Simulation summary

Crystal, Space group, System, Functional, Remark, Result
Ca1 S5 Sn2, "Pmmn, orthorhombic", "sheet, number of layers: 3", PET-OMat-S+D3(BJ) (machine-learned potential), -, energy of cleavage 0.29 J/m^2
BaSrMgAs2, Cmc21, at 0.5 GPa, DFT (r2SCAN), without LO-TO splitting, highest-frequency Γ mode without LO–TO splitting 273 cm⁻¹
CdAg3, P-6m2, -, rSCAN, -, calculated electronic band gap 0.00 eV
C₁₅H₁₈N₂O, "P1, triclinic", -, r²SCAN+rVV10, -, number of 2p electrons per carbon atom in filled states 2.8; barycentre of the filled part of the C 2p band referenced to the valence band edge Ev -4.86 eV; number of 1s electrons per hydrogen atom in filled states 0.7; barycentre of the filled part of the H 1s band referenced to the valence band edge Ev -5.67 eV; number of 2p electrons per oxygen atom in filled states 4.3; barycentre of the filled part of the O 2p band referenced to the valence band edge Ev -4.07 eV
In4 Pd15 Zr1, "P4/mmm, tetragonal", -, DFT (r2SCAN), -, ρλ product along the least favorable axis 32.5 ×10⁻¹⁶ Ω m²
Ir1 Pt1 Ti1 (112̄0), "P6₃/mmc, hexagonal", film thickness 8.7 Å, HSE03+SOC, -, average DOS within approximately ±0.2 eV of the Fermi level 0.445 states/eV per atom
ZnIn2Ga9, P4/mmm, -, DFT (r2SCAN), -, unscreened intraband plasma energy 8.51 eV; lowest bare plasma energy over all polarisations 5.85 eV; lowest plasmon energy 13.03 eV; −Re(ε)/Im(ε) at a wavelength of 633 nm 1.6; solar absorptance of an opaque sample 12 %; T_vis of a 10 nm film 10 %
ZnIn2PbAs4, I-42m, -, PET-OMat-S (machine-learned potential), -, ΔHf -0.13 eV per atom
Au7 Ba2 Bi1, "P4̄m2, tetragonal", -, DFT (r2SCAN), -, "Drude plasma energy ħΩ_p 3.82 eV; rms electron group velocity at EF 7.12 ×10⁵ m/s; product of electrical resistivity ρ and carrier mean free path λ 24.8 ×10⁻¹⁶ Ω m²; ωp,min 2.31 eV; maximum plasma frequency 4.39 eV; ρλ product along the best axis 19.1 ×10⁻¹⁶ Ω m²"
F7 Rb2 Te1, "C2/c, monoclinic", -, DFT (r2SCAN), -, b-axis electron effective mass 7.0 m_e; electron effective mass at 17° from the normal to the bc plane 28 m_e; electron effective mass at 17° from the c axis 33 m_e
Ca1 F5 Ru1, "C2/c, monoclinic", -, DFT (r2SCAN), -, average volume per atom 15.0 Å3/atom
Ba2OTe, P4/nmm, "interstitial Te, in the growth that favours it most", r²SCAN+rVV10 with HSE06 band edges, -, defect formation energy of the 0 charge state for EF at the valence band edge 2.46 eV; defect formation energy of the -1 charge state for EF at the valence band edge 4.76 eV; defect formation energy of the -2 charge state for EF at the valence band edge 7.07 eV
Cu2 Ru1 Y3, "P3̄m1, trigonal", -, DFT (r2SCAN), -, calculated electronic band gap 0.00 eV
Rb3IO5, Cmcm, -, r²SCAN shifted to the HSE06 gap, -, direct absorption edge (α = 1 μm⁻¹) 4.74 eV; calculated energy difference ΔE (absorption onset minus band gap) 0.84 eV; direct absorption edge (α = 10 μm⁻¹) 5.49 eV; optical absorption coefficient for vertical transitions at a wavelength of 589 nm 0.00 per μm; maximum theoretical PV efficiency for a 0.5-micrometer-thick absorber (direct absorption only) 0.0 %
Nb5 Ti1, "Cmmm, orthorhombic", -, DFT (r2SCAN), -, unscreened intraband plasma energy 6.40 eV; lowest bare plasma energy over all polarisations 5.62 eV; lowest plasmon energy 10.52 eV; −Re(ε)/Im(ε) at a wavelength of 633 nm 0.29; solar absorptance of an opaque sample 31 %; T_vis of a 10 nm film 25 %
Cr1 F4 Mn1 (001), "P2₁/c, monoclinic", F termination above F and MnCr, r²SCAN+U, -, local magnetic moment of the topmost Mn atoms 4.12 μ_B; local magnetic moment of the topmost Cr atoms 3.02 μ_B